Calculated properties

DFT-PBEsol run on Ge5Si9 [Imm2] finished: volume of the unit cell = 586.3 Å³, number of formula units Z = 2
r2SCAN+rVV10 run on K₂Au₂ThTe₄ [#12] finished: volume of the unit cell (Z = 2) = 582.5 Å³
DFT-PBEsol run on YScAlN₃ [#8] finished: volume of the unit cell (24 atoms) = 270.8 Å³, volume per atom = 11.28 Å³
optB86b-vdW run on TlAgS [Pnma] finished: volume of the unit cell (Z = 4) = 283.4 Å³